| Crystal | Symmetry | System | Theory | Remark | Volume [Å³/atom] |
|---|---|---|---|---|---|
| Ag2IrWO6 | P2_1/m | - | r²SCAN | - | 13.3 |
| MgV6O5F19 | P1 | - | r2SCAN+U+rVV10 | - | 12.4 |
| Mg5ZnO6 | P4/mmm | at 6 GPa | vdW-DF2 | - | 9.8 |
| Nb4MoSe10 | R3m | - | r2SCAN+rVV10 | - | 22.1 |
| SnSeCl | P-1 | - | r2SCAN+rVV10 | - | 31.5 |
| C10H6N12O8 | P2_1/c | - | r2SCAN+rVV10 | - | 10.4 |
| CrI3 | Pm-3m | - | PET-OMat-S (machine-learned potential) | - | 33.2 |
| SrCoNi | Imma | - | r²SCAN | - | 17.4 |
| ErZrCo2 | P4/mmm | - | GGA-PBEsol | - | 16.4 |
| Rb2MnBr4 | I4/mmm | - | r²SCAN | not the ground state | 34.7 |
| NaBaAs | P-6m2 | - | DFT-LDA | - | 29.1 |
| PdPt5 | C2/m | - | EAM (force field) | - | 15.0 |
| MnFeIr6Al4 | C2/m | - | HISS | - | 13.4 |
| Pd2Ag2Ga7 | C2/m | - | r²SCAN | - | 16.5 |
| Fr2BrCl | R-3m | - | r2SCAN+rVV10 | - | 47.0 |
| AlP | P4_2/mnm | - | r²SCAN | - | 21.5 |